Simulation summary

* hexagonal close-packed palladium: GGA-PBE volume of the unit cell 30.76 Å³, number of atoms in the cell 2
* Ca2MgCoRh (space group No. 15): GGA-PBEsol cell volume V 411.3 Å³, number of atoms in the cell 20, volume per atom 20.56 Å³
* YSi2 (yttrium disilicide) (space group No. 191): revPBE+D3 volume of the conventional unit cell (Z = 1) 54.15 Å³, volume per atom 18.05 Å³
* PtAl4Sn (space group No. 123): optB88-vdW unit cell volume (6 atoms) 122.7 Å³
* CuIn2AsS2 (space group No. 119): HSE06 conventional cell volume 285.0 Å³, number of atoms in the cell 12
* ordered Co2Ti0.5Zr0.5Si2 (space group No. 12): GGA-PBEsol unit cell volume (20 atoms) 257.7 Å³
* Cd2BiSbO6 (space group No. 148): GGA-PBEsol unit cell volume (hexagonal axes, 30 atoms) 412.7 Å³
* SnSi3Ge4 (space group No. 115): GGA-PBE conventional cell volume 189.8 Å³, number of formula units Z 1
* Na2PdH4 (space group P4/mmm): r2SCAN+rVV10 unit cell volume 87.57 Å³, number of formula units Z 1, volume per atom 12.51 Å³
* Fe5RhSi2 (space group No. 115): r²SCAN volume of the conventional unit cell (8 atoms) 92.80 Å³
* Ta4Pt (space group No. 2): PET-MAD-S 1.6 (machine-learned potential) cell volume V (Z = 1) 86.92 Å³
* Zn7Se3Te4 (space group No. 160): PET-MAD-S 1.6 (machine-learned potential) unit cell volume (hexagonal axes) 1092 Å³, number of formula units Z 3
* Ca3ZnSi2 (space group No. 62): r²SCAN cell volume V 597.1 Å³, number of formula units Z 4
* Ni6Ru2Al7Si2 (space group No. 164): r²SCAN volume of the unit cell (Z = 1) 212.5 Å³
* CoAlF5 (space group No. 71): r²SCAN cell volume (14 atoms) 161.0 Å³, volume per atom 11.50 Å³
* Zn4Ge2SnSiN8 (space group P1): GGA-PBE unit cell volume 190.9 Å³, number of formula units Z 1